Calculated properties

r2SCAN+U predicts that Co7(HPO4)4(PO4)2 (P-1) has an effective hole mass 12° away from the [110] direction of 8.1 m₀, a hole effective mass at 19° from the c* axis of 11 m₀ and an effective hole mass 25° away from the [1−10] direction of 29 m₀. OFR2 gives VSnS2Se2 (P-3m1) (-1% biaxial strain in the (0001) plane) a total magnetic moment per atom of 0.17 μ_B/atom. r2SCAN predicts that AgAu5In4Sb4 (P-1) (biaxial ε_∥ = +1%, (100) plane) has a length of lattice vector a of 6.823 Å, a lattice parameter b of 6.939 Å, a length of lattice vector c of 8.318 Å, a volumetric mass density of 9.928 g cm⁻³, a nearest-neighbor distance averaged over all atoms of 2.757 Å and a minimum first-shell coordination distance d_min of In of 2.782 Å. r2SCAN gives Ta2V3Ge (P63/mmc) a PDOS(E_F) of tantalum 5d orbitals per eV per atom of Ta of 0.89, a PDOS(E_F) of vanadium 3d orbitals per eV per atom of V of 1.32, a PDOS(E_F) of germanium 4s orbitals per eV per atom of Ge of 0.056 and a PDOS(E_F) of germanium 4p orbitals per eV per atom of Ge of 0.27. r2SCAN+rVV10, against HSE06's band edges gives interstitial H in CuTaW3Mo3S14 (R3) a position of the defect's donor level below E_CBM of 0.54 eV, an acceptor ionisation energy (E_A − E_V) of 0.98 eV, an ionization energy of the deepest defect level, measured from the nearer band edge of 0.54 eV and a defect formation energy of interstitial hydrogen in the +1 charge state for E_F at the top of the valence band of 1.25 eV. r2SCAN+U gives NiRhTaO6 (P42nm) a root-mean-square displacement of Ni along one axis at 298 K of 0.063 Å, a root-mean-square displacement of Rh along one axis at 298 K of 0.057 Å, a root-mean-square displacement of Ta along one axis at 298 K of 0.071 Å and a root-mean-square displacement of O along one axis at 298 K of 0.074 Å. r2SCAN predicts that CaPdZn2Ga (Imm2) has a number of 4p electrons per gallium atom in filled states of 3.1 and an occupied Ga 4p band center relative to the Fermi level of -2.54 eV. a learned potential, on a structure that the potential relaxed and DFT didn't gives FeCoBe3Si (C2) a mean atomic volume of the structure optimised with a machine-learned potential and not with DFT of 9.18 Å³/atom, an E_f (MLIP energy and geometry, not DFT-relaxed) of -0.249 eV per atom and a ML-potential decomposition energy (negative if stable, structure relaxed by the potential and not by DFT) of 87 meV per atom. r2SCAN predicts that GdPdAuSi2 (I-4m2) has a total magnetic moment per atom of 0.00 μ_B/atom. HSE06 + SOC predicts that hole transport in CuAlGeSe4 (I-4) has a Seebeck coefficient α for a doping density of 1e+18/cm³ at 300 K of 524 uV/K, a Seebeck coefficient α for a doping density of 1e+19/cm³ at 300 K of 335 uV/K, a Seebeck coefficient α for a doping density of 1e+20/cm³ at 300 K of 187 uV/K and a Seebeck coefficient α for a doping density of 1e+21/cm³ at 300 K of 79 uV/K. r2SCAN+rVV10 predicts that non-crystalline Se54S30Ge16 (remark: a learned potential made the glass) has an average Z*(Ge) of 2.38 e, an average Z*(S) of -0.75 e and an average Z*(Se) of -0.30 e. r2SCAN gives CaYSi3 (Cmcm) a CIELAB lightness of 76, a colour parameter a* of 1, a CIELAB b* of 11 and a CIELAB chroma of 11. r2SCAN predicts that Na3Cu3P2Se4S4 (P1) has an alloy formation enthalpy from the P1 parent compounds Na3Cu3P2S8 and Na3Cu3P2Se8 of 0.341 meV per atom. r2SCAN+rVV10 predicts that NH4B11O16(OH)2 (C2/c) has a zz component of the N electric-field-gradient tensor in its principal axis system of -0.57 ×10²¹ V/m², a N quadrupolar asymmetry parameter η_Q of 0.48, a modulus of the nitrogen nuclear quadrupole coupling e²Qq/h of 0.280 MHz and a highest pure quadrupole resonance frequency of nitrogen of 0.244 MHz. r2SCAN predicts that ordered Ga0.5Al1.5O3 (Ia-3) has a modulus of rigidity (G) of 127 GPa and an E of 323 GPa. HSE06 + SOC gives Au2HfTe3 (C2/m) an intrinsic S at T = 600 K (DOS scattering model) of 211 uV/K and an intrinsic S at T = 900 K (DOS scattering model) of 91 uV/K.